{"compound": "Au5Co", "space_group": "Cmmm", "system": "on the lattice of Ir5Co", "method": "PBEsol+DMFT", "electronic heat capacity coefficient γ [mJ/(mol K²)]": 27.738}
{"compound": "monoclinic Ba3C4Co", "space_group": "#12", "method": "PBEsol+DMFT", "electronic heat capacity coefficient γ [mJ/(mol K²)]": 25.632}
{"compound": "orthorhombic BrCl3Mo", "space_group": "#71", "method": "PBEsol+DMFT", "electronic heat capacity coefficient γ [mJ/(mol K²)]": 15.835}
{"compound": "monoclinic CN2O3Ti6", "space_group": "#12", "system": "(100) facet, 6.4 Å thick film", "method": "PBEsol+DMFT", "electronic heat capacity coefficient γ [mJ/(mol K²)]": 15.49}
{"compound": "Mg2Rh4AlSi", "space_group": "P4/mmm", "method": "PBEsol+DMFT", "electronic heat capacity coefficient γ [mJ/(mol K²)]": 3.584}
{"compound": "orthorhombic Nb2Ru6VZn3", "space_group": "#71", "method": "PBEsol+DMFT", "electronic heat capacity coefficient γ [mJ/(mol K²)]": 31.86}
{"compound": "Ti4AuAsO2", "space_group": "P-6m2", "method": "PBEsol+DMFT", "electronic heat capacity coefficient γ [mJ/(mol K²)]": 11.136}
{"compound": "tetragonal Al5Co2Ni2Pt", "space_group": "#99", "system": "ordered P4mm structure with 9% unlike-atom pairs", "method": "PBEsol+DMFT", "electronic heat capacity coefficient γ [mJ/(mol K²)]": 13.68}
{"compound": "hexagonal CoMn5", "space_group": "#189", "method": "PBEsol+DMFT", "electronic heat capacity coefficient γ [mJ/(mol K²)]": 20.172}
{"compound": "hexagonal N2Ti3Zn", "space_group": "#194", "method": "PBEsol+DMFT", "electronic heat capacity coefficient γ [mJ/(mol K²)]": 6.420}
{"compound": "hexagonal In3Pd2PtTi3", "space_group": "#189", "method": "PBEsol+DMFT", "electronic heat capacity coefficient γ [mJ/(mol K²)]": 33.597}
{"compound": "orthorhombic C2Hf3N2Nb", "space_group": "#25", "method": "PBEsol+DMFT", "electronic heat capacity coefficient γ [mJ/(mol K²)]": 5.040}
{"compound": "orthorhombic Ge2Hf2NbTa", "space_group": "#71", "system": "(001) facet, 7.3 Å thick film", "method": "PBEsol+DMFT", "electronic heat capacity coefficient γ [mJ/(mol K²)]": 8.532}
{"compound": "hexagonal Ni2Zn3Zr", "space_group": "#191", "method": "PBEsol+DMFT", "electronic heat capacity coefficient γ [mJ/(mol K²)]": 13.524}
{"compound": "tetragonal Ni4Ta3", "space_group": "#139", "system": "uniaxial strain ε = -1% along [100]", "method": "PBEsol+DMFT", "electronic heat capacity coefficient γ [mJ/(mol K²)]": 9.471}
{"compound": "hexagonal C2P2Ti3V", "space_group": "#187", "system": "ordered P-6m2 structure with 20% unlike-atom pairs", "method": "PBEsol+DMFT", "electronic heat capacity coefficient γ [mJ/(mol K²)]": 9.656}
{"compound": "trigonal Co7CuNi2", "space_group": "#156", "system": "uniaxial strain ε = -3.6% along [0001]", "method": "PBEsol+DMFT", "electronic heat capacity coefficient γ [mJ/(mol K²)]": 135.4}
{"compound": "rhombohedral CaSb2Ti", "space_group": "#160", "method": "PBEsol+DMFT", "electronic heat capacity coefficient γ [mJ/(mol K²)]": 4.648}
{"compound": "Mo4C3Si", "space_group": "Pmm2", "method": "PBEsol+DMFT", "electronic heat capacity coefficient γ [mJ/(mol K²)]": 7.072}
{"compound": "Zr2PtPdAl2", "space_group": "Amm2", "method": "PBEsol+DMFT", "electronic heat capacity coefficient γ [mJ/(mol K²)]": 8.208}
{"compound": "trigonal N4TiV2Zr", "space_group": "#156", "method": "PBEsol+DMFT", "electronic heat capacity coefficient γ [mJ/(mol K²)]": 15.200}
{"compound": "tetragonal IrMo", "space_group": "#123", "system": "(110) facet, 3.9 Å thick film", "method": "PBEsol+DMFT", "electronic heat capacity coefficient γ [mJ/(mol K²)]": 4.396}
{"compound": "tetragonal AsCoCu", "space_group": "#129", "method": "PBEsol+DMFT", "electronic heat capacity coefficient γ [mJ/(mol K²)]": 10.158}
{"compound": "L10 NiPt", "space_group": "#123", "system": "+2.4% biaxial strain parallel to (100)", "lab value": "unstrained Pt0.5Ni0.5 (alloy, disordered fcc, Fm-3m): Sommerfeld coefficient 12.81 mJ/(mol K²) (polycrystal, disordered, low-temperature specific heat)", "method": "PBEsol+DMFT", "electronic heat capacity coefficient γ [mJ/(mol K²)]": 16.002}
{"compound": "cubic Ni3Se4V", "space_group": "#215", "method": "PBEsol+DMFT", "electronic heat capacity coefficient γ [mJ/(mol K²)]": 42.224}
{"compound": "orthorhombic CFeY2", "space_group": "#71", "system": "+1% biaxial strain parallel to (001)", "method": "PBEsol+DMFT", "electronic heat capacity coefficient γ [mJ/(mol K²)]": 15.416}
{"compound": "CuPt3Co4O8", "space_group": "R-3m", "method": "PBEsol+DMFT", "electronic heat capacity coefficient γ [mJ/(mol K²)]": 3.98}
{"compound": "CoNi7", "space_group": "Fm-3m", "method": "PBEsol+DMFT", "electronic heat capacity coefficient γ [mJ/(mol K²)]": 178.08}
{"compound": "cubic FeGaRhZr", "space_group": "#216", "system": "(110) facet, 8.6 Å thick film", "method": "PBEsol+DMFT", "electronic heat capacity coefficient γ [mJ/(mol K²)]": 22.652}
{"compound": "hexagonal CoTi5", "space_group": "#194", "method": "PBEsol+DMFT", "electronic heat capacity coefficient γ [mJ/(mol K²)]": 22.038}
{"compound": "tetragonal GeMn2Sn", "space_group": "#123", "method": "PBEsol+DMFT", "remark": "not the ground state", "electronic heat capacity coefficient γ [mJ/(mol K²)]": 54.96}
{"compound": "tetragonal AuMg2Ni", "space_group": "#123", "method": "PBEsol+DMFT", "electronic heat capacity coefficient γ [mJ/(mol K²)]": 5.004}